When ScCrC2 (P6_3/mmc) is calculated with DFT-PBEsol, the unit-cell volume (Z = 2) is 80.34 Å³ and the volume per atom is 10.04 Å³.

We ran DFT-PBEsol on CoNi2Cu2 (I4/mmm) and found that its unit-cell volume is 107.3 Å³ and its number of atoms in the cell is 10.

We ran r2SCAN+rVV10 on AuW2S4Br (Pmc21) and found that its unit-cell volume is 338.9 Å³ and its number of formula units Z is 2.

When InAl3Se4 (P63mc) is calculated with PET-MAD-S 1.6+D3(BJ) (machine-learned potential), the unit-cell volume is 412.1 Å³ and the number of atoms in the cell is 16.

When Ti6CSb (R-3) is calculated with MACE-MPA-0 (machine-learned potential), the unit-cell volume (hexagonal axes, 24 atoms) is 386.0 Å³ and the volume per atom is 16.08 Å³.

We ran HSEsol on Zn2Si2AsP3 (C2) and found that its unit-cell volume is 307.8 Å³ and its number of formula units Z is 2.

We ran EAM (force field) on NiPtCu12 (P-1) and found that its unit-cell volume (Z = 1) is 163.6 Å³ and its volume per atom is 11.69 Å³.

When CClN (I4mm) is calculated with HSE06+D3, the unit-cell volume (Z = 2) is 148.1 Å³.

We ran DFT (r2SCAN) on YNb3C3 (P-3m1) and found that its unit-cell volume is 192.6 Å³ and its number of atoms in the cell is 14.

When V2MoCo9 (P-3m1) is calculated with r2SCAN+rVV10, the unit-cell volume is 127.9 Å³, the number of formula units Z is 1 and the volume per atom is 10.66 Å³.

When Pr4AgTe3 (Cmmm) is calculated with r2SCAN+rVV10, the unit-cell volume is 510.1 Å³, the number of atoms in the cell is 16 and the volume per atom is 31.88 Å³.

We ran DFT-PBE on W3Si4N9 (P3m1) and found that its unit-cell volume is 184.2 Å³ and its number of atoms in the cell is 16.

When BaNbS3 (P6_3/mmc) is calculated with DFT (r2SCAN), the unit-cell volume (Z = 2) is 237.2 Å³.

We ran PBE+U on Tl2Ti3VO9 (C2/m) and found that its unit-cell volume is 880.8 Å³, its number of atoms in the cell is 60 and its volume per atom is 14.68 Å³.

When bct Sn (I4/mmm) is calculated with GFN1-xTB (tight binding), the unit-cell volume is 39.59 Å³, the number of atoms in the cell is 2 and the volume per atom is 19.79 Å³.

We ran r2SCAN+D4 on C3H12GaN (R3m) and found that its unit-cell volume (hexagonal axes, Z = 3) is 472.0 Å³ and its volume per atom is 9.256 Å³.